| Compound | Space group | Theory | Result |
|---|---|---|---|
| RbCd4As3 | R-3m | r²SCAN+rVV10 | sunlight absorbed by an opaque piece 63 %; daylight through a 10 nm film 48 %; width of hyperbolic range 0.00 eV; mean interband ε2 from 800 to 2500 nm 3.6 |
| Bi2CaLa2 | P4/mbm | r²SCAN+rVV10 | sunlight absorbed by an opaque piece 59 %; daylight through a 10 nm film 35 %; width of hyperbolic range 0.00 eV; mean interband ε2 from 800 to 2500 nm 15 |
| InIrRuZr | F-43m | DFT (r2SCAN) | sunlight absorbed by an opaque piece 47 %; daylight through a 10 nm film 26 %; mean interband ε2 from 800 to 2500 nm 25 |
| SrCoC | P21/c | DFT (r2SCAN) | sunlight absorbed by an opaque piece 54 %; daylight through a 10 nm film 34 %; width of hyperbolic range 0.00 eV; mean interband ε2 from 800 to 2500 nm 24 |
| zinc-blende Sn0.5Ge0.5 | - | DFT (r2SCAN) | sunlight absorbed by an opaque piece 54 %; daylight through a 10 nm film 30 %; mean interband ε2 from 800 to 2500 nm 8.0 |
| ordered Ba0.5Sr2.5Bi2 | C2/m | r²SCAN+rVV10 | sunlight absorbed by an opaque piece 66 %; daylight through a 10 nm film 39 %; width of hyperbolic range 0.00 eV; mean interband ε2 from 800 to 2500 nm 2.2 |
| Cu2GeSTe3Zn | Cm | r²SCAN+rVV10 | sunlight absorbed by an opaque piece 67 %; daylight through a 10 nm film 54 %; width of hyperbolic range 0.00 eV; mean interband ε2 from 800 to 2500 nm 6.1 |
| BiPRb2Sn2 | P3m1 | r²SCAN+rVV10 | sunlight absorbed by an opaque piece 65 %; daylight through a 10 nm film 33 %; width of hyperbolic range 0.00 eV; mean interband ε2 from 800 to 2500 nm 2.4 |
| F6NaO2Re2 | C2/m | DFT (r2SCAN) | sunlight absorbed by an opaque piece 57 %; width of hyperbolic range 3.13 eV; mean interband ε2 from 800 to 2500 nm 0.50 |
| BaMo6S8 | R-3 | DFT (r2SCAN) | sunlight absorbed by an opaque piece 64 %; daylight through a 10 nm film 33 %; width of hyperbolic range 0.00 eV; mean interband ε2 from 800 to 2500 nm 5.1 |
| ErAsSe | Pnma | DFT (r2SCAN) | sunlight absorbed by an opaque piece 55 %; daylight through a 10 nm film 36 %; width of hyperbolic range 0.00 eV; mean interband ε2 from 800 to 2500 nm 21 |
| AuGeLu | P63mc | DFT (r2SCAN) | sunlight absorbed by an opaque piece 49 %; daylight through a 10 nm film 14 %; width of hyperbolic range 0.00 eV; mean interband ε2 from 800 to 2500 nm 14 |